Computed values

* rutile CoF₂: r2SCAN+U shifted to the HSE06 gap energy at which direct absorption first reaches 1 per micrometre 6.21 eV, calculated absorption onset energy minus bandgap 1.20 eV, energy at which direct absorption first reaches 10 per micrometre 7.21 eV, direct optical absorption coefficient α at λ = 589 nm 0.00 per μm, ideal solar cell efficiency for a 0.5 μm thick absorber with direct absorption only 0.0 %
* Tm4Si2O7S3 in I41/amd: r2SCAN shifted to the HSE06 gap (remark: 4f levels left out) energy at which direct absorption first reaches 1 per micrometre 4.01 eV, calculated absorption onset energy minus bandgap 0.36 eV, energy at which direct absorption first reaches 10 per micrometre 4.54 eV, direct optical absorption coefficient α at λ = 589 nm 0.00 per μm, ideal solar cell efficiency for a 0.5 μm thick absorber with direct absorption only 0.0 %
* MnTi(SO4)3 in R3c: r2SCAN+U shifted to the HSE06 gap energy at which direct absorption first reaches 1 per micrometre 2.87 eV, calculated absorption onset energy minus bandgap 0.00 eV, energy at which direct absorption first reaches 10 per micrometre 2.93 eV, direct optical absorption coefficient α at λ = 589 nm 0.00 per μm, ideal solar cell efficiency for a 0.5 μm thick absorber with direct absorption only 3.9 %
* CaIn₂CrF₆ in Pmmn, No. 59: r2SCAN+U shifted to the HSE06 gap energy at which direct absorption first reaches 1 per micrometre 3.43 eV, calculated absorption onset energy minus bandgap 0.33 eV, energy at which direct absorption first reaches 10 per micrometre 4.83 eV, direct optical absorption coefficient α at λ = 589 nm 0.00 per μm, ideal solar cell efficiency for a 0.5 μm thick absorber with direct absorption only 1.6 %
* SrI₂ in Pnma, No. 62: r2SCAN+rVV10 shifted to the HSE06 gap energy at which direct absorption first reaches 1 per micrometre 5.07 eV, calculated absorption onset energy minus bandgap 0.37 eV, energy at which direct absorption first reaches 10 per micrometre 5.28 eV, direct optical absorption coefficient α at λ = 589 nm 0.00 per μm, ideal solar cell efficiency for a 0.5 μm thick absorber with direct absorption only 0.0 %
* C₄H₁₂Cl₂CuN₂₀ in P4nc, No. 104: r2SCAN+rVV10 shifted to the HSE06 gap energy at which direct absorption first reaches 1 per micrometre 4.67 eV, calculated absorption onset energy minus bandgap 0.94 eV, energy at which direct absorption first reaches 10 per micrometre 6.80 eV, direct optical absorption coefficient α at λ = 589 nm 0.00 per μm, ideal solar cell efficiency for a 0.5 μm thick absorber with direct absorption only 0.1 %
* RbHIF₇ in P-1, No. 2: r2SCAN shifted to the HSE06 gap+SOC energy at which direct absorption first reaches 1 per micrometre 6.14 eV, calculated absorption onset energy minus bandgap 0.03 eV, energy at which direct absorption first reaches 10 per micrometre 6.14 eV, direct optical absorption coefficient α at λ = 589 nm 0.00 per μm, ideal solar cell efficiency for a 0.5 μm thick absorber with direct absorption only 0.0 %
* Rb3LiTi7O16 in P1: r2SCAN shifted to the HSE06 gap energy at which direct absorption first reaches 1 per micrometre 4.62 eV, calculated absorption onset energy minus bandgap 0.04 eV, energy at which direct absorption first reaches 10 per micrometre 4.98 eV, direct optical absorption coefficient α at λ = 589 nm 0.00 per μm, ideal solar cell efficiency for a 0.5 μm thick absorber with direct absorption only 0.0 %
* Na₂Sr₃PuO₆ in C2/m, No. 12: r2SCAN shifted to the HSE06 gap energy at which direct absorption first reaches 1 per micrometre 3.52 eV, calculated absorption onset energy minus bandgap 0.12 eV, energy at which direct absorption first reaches 10 per micrometre 5.61 eV, direct optical absorption coefficient α at λ = 589 nm 0.00 per μm, ideal solar cell efficiency for a 0.5 μm thick absorber with direct absorption only 0.6 %
* UO2(SeO4) in P21/c: r2SCAN shifted to the HSE06 gap energy at which direct absorption first reaches 1 per micrometre 4.45 eV, calculated absorption onset energy minus bandgap 0.06 eV, energy at which direct absorption first reaches 10 per micrometre 4.62 eV, direct optical absorption coefficient α at λ = 589 nm 0.00 per μm, ideal solar cell efficiency for a 0.5 μm thick absorber with direct absorption only 0.0 %
* Cs₂KVOF₅ in I4mm, No. 107: r2SCAN+U shifted to the HSE06 gap energy at which direct absorption first reaches 1 per micrometre 6.52 eV, calculated absorption onset energy minus bandgap 2.35 eV, energy at which direct absorption first reaches 10 per micrometre 6.56 eV, direct optical absorption coefficient α at λ = 589 nm 0.00 per μm, ideal solar cell efficiency for a 0.5 μm thick absorber with direct absorption only 0.0 %
* KNaCdSnS4 in I-4: r2SCAN+rVV10 shifted to the HSE06 gap energy at which direct absorption first reaches 1 per micrometre 3.09 eV, calculated absorption onset energy minus bandgap 0.09 eV, energy at which direct absorption first reaches 10 per micrometre 3.93 eV, direct optical absorption coefficient α at λ = 589 nm 0.00 per μm, ideal solar cell efficiency for a 0.5 μm thick absorber with direct absorption only 3.5 %
* α-Al₂O₃: r2SCAN shifted to the HSE06 gap energy at which direct absorption first reaches 1 per micrometre 8.14 eV, calculated absorption onset energy minus bandgap 0.03 eV, energy at which direct absorption first reaches 10 per micrometre 8.69 eV, direct optical absorption coefficient α at λ = 589 nm 0.00 per μm, ideal solar cell efficiency for a 0.5 μm thick absorber with direct absorption only 0.0 %
* K₂SnSi₆O₁₅ in P-1, No. 2: r2SCAN shifted to the HSE06 gap energy at which direct absorption first reaches 1 per micrometre 6.96 eV, calculated absorption onset energy minus bandgap 0.65 eV, energy at which direct absorption first reaches 10 per micrometre 7.75 eV, direct optical absorption coefficient α at λ = 589 nm 0.00 per μm, ideal solar cell efficiency for a 0.5 μm thick absorber with direct absorption only 0.0 %
* K₃Ce₂ErS₆ in C2/m, No. 12: r2SCAN+rVV10 shifted to the HSE06 gap (remark: 4f levels left out) energy at which direct absorption first reaches 1 per micrometre 3.01 eV, calculated absorption onset energy minus bandgap 0.07 eV, energy at which direct absorption first reaches 10 per micrometre 5.46 eV, direct optical absorption coefficient α at λ = 589 nm 0.00 per μm, ideal solar cell efficiency for a 0.5 μm thick absorber with direct absorption only 3.9 %
* ordered Cs₀.₆₂₅K₀.₃₇₅Cl in R-3m, No. 166: r2SCAN+rVV10 shifted to the HSE06 gap energy at which direct absorption first reaches 1 per micrometre 6.31 eV, calculated absorption onset energy minus bandgap 0.16 eV, energy at which direct absorption first reaches 10 per micrometre 6.87 eV, direct optical absorption coefficient α at λ = 589 nm 0.00 per μm, ideal solar cell efficiency for a 0.5 μm thick absorber with direct absorption only 0.0 %
* C₁₂H₇Cl₃ in Cc, No. 9: r2SCAN+rVV10 shifted to the HSE06 gap energy at which direct absorption first reaches 1 per micrometre 4.36 eV, calculated absorption onset energy minus bandgap 0.33 eV, energy at which direct absorption first reaches 10 per micrometre 4.39 eV, direct optical absorption coefficient α at λ = 589 nm 0.00 per μm, ideal solar cell efficiency for a 0.5 μm thick absorber with direct absorption only 0.0 %
* 2H delafossite AgCoO₂: r2SCAN+U shifted to the HSE06 gap energy at which direct absorption first reaches 1 per micrometre 3.52 eV, calculated absorption onset energy minus bandgap 0.77 eV, energy at which direct absorption first reaches 10 per micrometre 3.66 eV, direct optical absorption coefficient α at λ = 589 nm 0.00 per μm, ideal solar cell efficiency for a 0.5 μm thick absorber with direct absorption only 0.9 %
* CaSnF₆ in R-3, No. 148: r2SCAN shifted to the HSE06 gap energy at which direct absorption first reaches 1 per micrometre 8.56 eV, calculated absorption onset energy minus bandgap 0.41 eV, energy at which direct absorption first reaches 10 per micrometre 8.81 eV, direct optical absorption coefficient α at λ = 589 nm 0.00 per μm, ideal solar cell efficiency for a 0.5 μm thick absorber with direct absorption only 0.0 %
* NiC₂N₂H₄S₄ in P2₁/c, No. 14: r2SCAN+rVV10 shifted to the HSE06 gap energy at which direct absorption first reaches 1 per micrometre 3.25 eV, calculated absorption onset energy minus bandgap 0.02 eV, energy at which direct absorption first reaches 10 per micrometre 3.74 eV, direct optical absorption coefficient α at λ = 589 nm 0.00 per μm, ideal solar cell efficiency for a 0.5 μm thick absorber with direct absorption only 2.5 %
* Fe₃(PO₄)₂(OH)₃ in Pbcn, No. 60: r2SCAN+U shifted to the HSE06 gap energy at which direct absorption first reaches 1 per micrometre 3.53 eV, calculated absorption onset energy minus bandgap 0.02 eV, energy at which direct absorption first reaches 10 per micrometre 4.15 eV, direct optical absorption coefficient α at λ = 589 nm 0.00 per μm, ideal solar cell efficiency for a 0.5 μm thick absorber with direct absorption only 1.1 %
* C₇H₁₆N₂O₄ in P2₁, No. 4: r2SCAN+rVV10 shifted to the HSE06 gap energy at which direct absorption first reaches 1 per micrometre 6.94 eV, calculated absorption onset energy minus bandgap 0.65 eV, energy at which direct absorption first reaches 10 per micrometre 7.70 eV, direct optical absorption coefficient α at λ = 589 nm 0.00 per μm, ideal solar cell efficiency for a 0.5 μm thick absorber with direct absorption only 0.0 %
* Cs₆NiSi₂S₈ in P-1, No. 2: r2SCAN+rVV10 shifted to the HSE06 gap energy at which direct absorption first reaches 1 per micrometre 4.16 eV, calculated absorption onset energy minus bandgap 1.07 eV, energy at which direct absorption first reaches 10 per micrometre 4.84 eV, direct optical absorption coefficient α at λ = 589 nm 0.00 per μm, ideal solar cell efficiency for a 0.5 μm thick absorber with direct absorption only 1.1 %
* LiCl·2H₂O in P2₁/c, No. 14: r2SCAN+rVV10 shifted to the HSE06 gap energy at which direct absorption first reaches 1 per micrometre 6.85 eV, calculated absorption onset energy minus bandgap 0.05 eV, energy at which direct absorption first reaches 10 per micrometre 7.40 eV, direct optical absorption coefficient α at λ = 589 nm 0.00 per μm, ideal solar cell efficiency for a 0.5 μm thick absorber with direct absorption only 0.0 %
* HgP2H4 in Cc: r2SCAN shifted to the HSE06 gap energy at which direct absorption first reaches 1 per micrometre 3.37 eV, calculated absorption onset energy minus bandgap 0.08 eV, energy at which direct absorption first reaches 10 per micrometre 3.71 eV, direct optical absorption coefficient α at λ = 589 nm 0.00 per μm, ideal solar cell efficiency for a 0.5 μm thick absorber with direct absorption only 1.8 %
* Cd₅ZnBr₁₂ in C2/m, No. 12: r2SCAN+rVV10 shifted to the HSE06 gap energy at which direct absorption first reaches 1 per micrometre 4.30 eV, calculated absorption onset energy minus bandgap 0.20 eV, energy at which direct absorption first reaches 10 per micrometre 4.97 eV, direct optical absorption coefficient α at λ = 589 nm 0.00 per μm, ideal solar cell efficiency for a 0.5 μm thick absorber with direct absorption only 0.0 %
* C24H20N2O12 in P-1: r2SCAN+rVV10 shifted to the HSE06 gap energy at which direct absorption first reaches 1 per micrometre 3.76 eV, calculated absorption onset energy minus bandgap 0.11 eV, energy at which direct absorption first reaches 10 per micrometre 3.82 eV, direct optical absorption coefficient α at λ = 589 nm 0.00 per μm, ideal solar cell efficiency for a 0.5 μm thick absorber with direct absorption only 0.4 %
* PbTiWO₆ in P-31c, No. 163: r2SCAN shifted to the HSE06 gap energy at which direct absorption first reaches 1 per micrometre 3.72 eV, calculated absorption onset energy minus bandgap 0.89 eV, energy at which direct absorption first reaches 10 per micrometre 4.16 eV, direct optical absorption coefficient α at λ = 589 nm 0.00 per μm, ideal solar cell efficiency for a 0.5 μm thick absorber with direct absorption only 0.8 %
* Fr₂SeF₆ in P-3m1, No. 164: r2SCAN shifted to the HSE06 gap energy at which direct absorption first reaches 1 per micrometre 5.71 eV, calculated absorption onset energy minus bandgap 0.20 eV, energy at which direct absorption first reaches 10 per micrometre 5.73 eV, direct optical absorption coefficient α at λ = 589 nm 0.00 per μm, ideal solar cell efficiency for a 0.5 μm thick absorber with direct absorption only 0.0 %
* Tl₂BeBr₄ in P2₁/m, No. 11: r2SCAN+rVV10 shifted to the HSE06 gap energy at which direct absorption first reaches 1 per micrometre 4.28 eV, calculated absorption onset energy minus bandgap 0.17 eV, energy at which direct absorption first reaches 10 per micrometre 4.71 eV, direct optical absorption coefficient α at λ = 589 nm 0.00 per μm, ideal solar cell efficiency for a 0.5 μm thick absorber with direct absorption only 0.0 %
* C2H8N4O6Zn in P-1: r2SCAN+rVV10 shifted to the HSE06 gap energy at which direct absorption first reaches 1 per micrometre 5.93 eV, calculated absorption onset energy minus bandgap 0.06 eV, energy at which direct absorption first reaches 10 per micrometre 6.53 eV, direct optical absorption coefficient α at λ = 589 nm 0.00 per μm, ideal solar cell efficiency for a 0.5 μm thick absorber with direct absorption only 0.0 %
* Mg₁₄NiVO₁₆ in Pmmm, No. 47: r2SCAN+U shifted to the HSE06 gap energy at which direct absorption first reaches 1 per micrometre 2.88 eV, calculated absorption onset energy minus bandgap 0.08 eV, energy at which direct absorption first reaches 10 per micrometre 5.60 eV, direct optical absorption coefficient α at λ = 589 nm 0.00 per μm, ideal solar cell efficiency for a 0.5 μm thick absorber with direct absorption only 1.1 %